Fe9AlGa2 (P-3m1) was studied in r2SCAN meta-GGA, where its bulk modulus equals 170 GPa. MgZn2-type YRe2 was studied in r2SCAN meta-GGA, where its bulk modulus equals 214 GPa. Within rVV10, Sn2ZrSe5Te (Cm, no. 8) is found to have a bulk modulus of 33 GPa. Within r2SCAN meta-GGA, Sc2CuZn (Fm-3m, no. 225) is found to have a bulk modulus of 89 GPa. Ba2SnTe2Se2 (P21/m, no. 11) was studied in r2SCAN+rVV10, where its bulk modulus equals 29 GPa. Within r2SCAN meta-GGA, BaCo2Si2 (I4/mmm, no. 139) is found to have a bulk modulus of 78 GPa. Zr2CuAl8 (P4/mmm, no. 123) was studied in r2SCAN meta-GGA, where its bulk modulus equals 107 GPa. Within r2SCAN meta-GGA, V2SiO4 (Pmma, no. 51) is found to have a bulk modulus of 193 GPa. Ba2ZnSn (P21/m) was studied in r2SCAN meta-GGA, where its bulk modulus equals 24 GPa. Within r2SCAN meta-GGA, K2PbF4 (Pbam, no. 55) is found to have a bulk modulus of 33 GPa. Within r2SCAN meta-GGA, Na2Be2Ni7ScAl12O36 (Pm, no. 6) is found to have a bulk modulus of 198 GPa. Sr3Sn2 (P43212, no. 96) was studied in r2SCAN meta-GGA, where its bulk modulus equals 32 GPa.